Calculated properties

CaLa3ON3 (R3m) was studied in r²SCAN+rVV10, where its unit cell volume (hexagonal axes, Z = 3) equals 420.5 Å³ and its volume per atom equals 17.52 Å³.
Within r²SCAN-L, ZnSnPAs (R3m) is found to have a volume of the conventional unit cell (hexagonal axes) of 288.9 Å³, a number of formula units Z of 3 and a volume per atom of 24.08 Å³.
CdGeN2 (R3m) was studied in PBE, where its volume of the unit cell (hexagonal axes) equals 167.9 Å³, its number of atoms in the cell equals 12 and its volume per atom equals 13.99 Å³.
Within PBEsol, Sr5SbP2O12 (P2/m) is found to have a cell volume V of 248.8 Å³ and a number of atoms in the cell of 20.
TmCo2In7 (I4/mmm) was studied in PBE, where its volume of the conventional unit cell (Z = 2) equals 435.4 Å³.
TaNbW12 (Cmmm) was studied in PET-OMAD-S (machine-learned potential), where its unit cell volume equals 446.2 Å³ and its number of formula units Z equals 2.
La2MgGeO6 (R-3) was studied in HSE06, where its unit cell volume (hexagonal axes, Z = 3) equals 350.4 Å³.
TiTe2 (Fd-3m) was studied in LDA, where its unit-cell volume equals 1213 Å³ and its number of atoms in the cell equals 48.
KCu2NbSe4 (Ama2) was studied in r2SCAN, where its conventional cell volume (32 atoms) equals 836.5 Å³.
TaSi2C3 (P6_3mc) was studied in PBEsol, where its volume of the conventional unit cell (Z = 2) equals 138.5 Å³.
Within r2SCAN, AsAl3N3Sb (Cm) is found to have a unit cell volume of 306.4 Å³ and a number of atoms in the cell of 16.
Within r2SCAN, Hf2TiC3 (I4/mmm) is found to have a volume of the conventional unit cell of 141.4 Å³ and a number of formula units Z of 2.
zinc-blende BP was studied in PBE+D3, where its unit cell volume equals 91.60 Å³ and its number of formula units Z equals 4.
TiNb2Mo3Co7 (R3m) was studied in PBE (remark: doubtful), where its cell volume (hexagonal axes) equals 510.2 Å³ and its number of atoms in the cell equals 39.
Within r²SCAN+rVV10, Na3Pa2ZrTe6 (C2/m) is found to have a unit cell volume of 724.3 Å³, a number of atoms in the cell of 24 and a volume per atom of 30.18 Å³.
Within PBEsol, Pt8AgAu (P2/m) is found to have a volume of the unit cell (Z = 1) of 153.3 Å³.
Within r²SCAN+D4, GaSbPo2 (R-3m) is found to have a unit cell volume (hexagonal axes) of 373.7 Å³ and a number of formula units Z of 3.
Within r2SCAN, BaAg5In (I-4m2) is found to have a unit-cell volume (14 atoms) of 306.9 Å³.
Within PBEsol, Nb2CoCuAl4 (R-3m) is found to have a volume of the conventional unit cell (hexagonal axes, Z = 3) of 345.1 Å³.
Within r²SCAN+rVV10, C4H16ClN8NpO6 (C2/c) is found to have a volume of the unit cell (144 atoms) of 1381 Å³.
Within OFR2, RhCu5 (R32) is found to have a cell volume (hexagonal axes) of 213.4 Å³, a number of atoms in the cell of 18 and a volume per atom of 11.85 Å³.
YAuOS (Cmme) was studied in r2SCAN, where its volume of the unit cell equals 282.3 Å³ and its number of atoms in the cell equals 16.
Ti2ZnSb3 (P-4m2) was studied in PBEsol, where its cell volume equals 117.4 Å³ and its number of atoms in the cell equals 6.
Within HSE06, BaMgZn2 (Amm2) is found to have a volume of the conventional unit cell (Z = 2) of 225.2 Å³.